Computed values

We ran PBEsol+D3(BJ) on Cu2Se (Pn-3m) and found that its volume of the conventional unit cell is 134.5 Å³ and its number of formula units Z is 2. We ran DFT-r2SCAN on Ti$_3$NbCoAl$_5$ (P4mm) and found that its unit-cell volume (Z = 1) is 151.8 Å³. When GeBiGaS$_4$ (I$\bar{4}$m2) is calculated with DFT-PBEsol, the unit cell volume is 300.1 Å³ and the number of atoms in the cell is 14. We ran r²SCAN+D3(BJ) on C$_4$HN$_5$ (P2$_1$/c) and found that its unit-cell volume is 490.3 Å³ and its number of formula units Z is 4. When CaGe6N8 (Imm2) is calculated with DFT-r2SCAN, the cell volume V (Z = 2) is 408.6 Å³. When SrSc$_2$SnO$_6$ (R3) is calculated with MACE-MPA-0 (machine-learned potential), the unit cell volume (hexagonal axes, 30 atoms) is 394.9 Å³. We ran rVV10 on TiBr$_2$Cl (Ama2) and found that its unit cell volume (16 atoms) is 426.9 Å³ and its volume per atom is 26.68 Å³. When RbY(TeO$_3$)$_2$ (Pnma) is calculated with BLYP, the volume of the unit cell (40 atoms) is 828.4 Å³.